Calculations on CaMn8S16 in P-3m1 (for T = 300 K) with r2SCAN+rVV10 yield a cubic force at classical thermal amplitudes (% of harmonic) of 20, a percent of heat-carrying phonon scattering due to four-phonon processes of 3 and a percentage contribution of tunneling to thermal conductivity of 6.

Calculations on CuInGa4Te8 in P-42m (at 300 K) with r2SCAN+rVV10 yield a cubic force at classical thermal amplitudes (% of harmonic) of 20, a percent of heat-carrying phonon scattering due to four-phonon processes of 9 and a percentage contribution of tunneling to thermal conductivity of 2.

With DFT-r2SCAN, we obtain for Ba4InTaO8 in Cmmm (at 300 K) a cubic force at classical thermal amplitudes (% of harmonic) of 16, a percent of heat-carrying phonon scattering due to four-phonon processes of 14 and a percentage contribution of tunneling to thermal conductivity of 11.

Calculations on LiCdBO3 (lithium cadmium borate) in P-6 (for T = 600 K) with DFT-r2SCAN yield a cubic force at classical thermal amplitudes (% of harmonic) of 23, a percent of heat-carrying phonon scattering due to four-phonon processes of 27 and a percentage contribution of tunneling to thermal conductivity of 17.